Simulation summary

orthorhombic BiFeO3 (010), terminated by a half layer of BiO over O | r2SCAN+U | specific surface energy: 0.90 J/m²
C18H14Cl4N2O6 (space group P-1) | HSE | theoretical band gap Eg: 3.06 eV